Computed values

In2Al2S2TeSe (Pm, no. 6); PBEsol; volume of the unit cell 191.5 Å³; number of formula units Z 1
AuCoO2 (P63/mmc, no. 194); r2SCAN; unit cell volume (Z = 2) 87.59 Å³; volume per atom 10.95 Å³
Hf6NiP2 (P-62m, no. 189); r2SCAN; conventional cell volume (Z = 1) 161.3 Å³
In4Al3GaP6As2 (Pm, no. 6); PBE; unit-cell volume 387.9 Å³; number of atoms in the cell 16; volume per atom 24.24 Å³
Ag4TeS4 (I4/m, no. 87); r2SCAN; volume of the conventional unit cell 427.9 Å³; number of formula units Z 2
zinc-blende mercury telluride; PET-OMat-S (machine-learned potential); conventional cell volume 296.6 Å³; number of formula units Z 4
Li3CuF6 (R-3); r2SCAN+U; cell volume V (hexagonal axes, Z = 6) 598.2 Å³
HgTiO3 (R-3c); HSE06; cell volume V (hexagonal axes, 30 atoms) 339.0 Å³
H2HgNCl (Pmma, no. 51); r2SCAN+D4+SOC; unit cell volume (Z = 2) 150.2 Å³
Hf3Mn2Au (P4/mmm, no. 123); r2SCAN; unit cell volume 109.2 Å³; number of atoms in the cell 6
SnGeSi4N8 (Pm); GFN1-xTB (tight binding); unit-cell volume (14 atoms) 165.0 Å³
titanium nitride; PBE; volume of the conventional unit cell 76.94 Å³; number of atoms in the cell 8
SnSi4Ge2C (Pm, no. 6); PET-MAD-S 1.6 (machine-learned potential); volume of the conventional unit cell (Z = 1) 156.2 Å³; volume per atom 19.52 Å³
CuMgTiNbO6 (R-3, no. 148); r2SCAN+U; unit cell volume (hexagonal axes) 648.0 Å³; number of formula units Z 6
Sr2Cu2GaAlO7 (Ima2, no. 46); r2SCAN+U; unit cell volume 642.2 Å³; number of formula units Z 4
C6H8Al2O4 (P-1); SevenNet-l3i5+D3(BJ) (machine-learned potential); unit cell volume 190.6 Å³; number of atoms in the cell 20; volume per atom 9.532 Å³
MgPd4O8 (R-3m, no. 166); r2SCAN; volume of the unit cell (hexagonal axes, Z = 3) 484.1 Å³
Fe5Ga (C2/m, no. 12); PET-OMat-S (machine-learned potential); cell volume (12 atoms) 141.8 Å³; volume per atom 11.82 Å³
Pb3CdS4 (Imm2, no. 44); r2SCAN; unit cell volume 411.7 Å³; number of atoms in the cell 16
CaSnCl4 (P4/nmm, no. 129); rev-vdW-DF2; unit cell volume (Z = 2) 307.4 Å³; volume per atom 25.62 Å³
CsLiCdSe2 (C2, no. 5); PET-MAD-S 1.6 (machine-learned potential); volume of the conventional unit cell (10 atoms) 287.7 Å³
SrRh2SiAs (I4mm, no. 107); r2SCAN; unit-cell volume (10 atoms) 185.0 Å³; volume per atom 18.50 Å³
Rb3La2AuS4 (R-3m, no. 166); r2SCANh; unit cell volume (hexagonal axes) 969.6 Å³; number of atoms in the cell 30
PdCu4 (Immm); PBEsol; unit cell volume (10 atoms) 120.4 Å³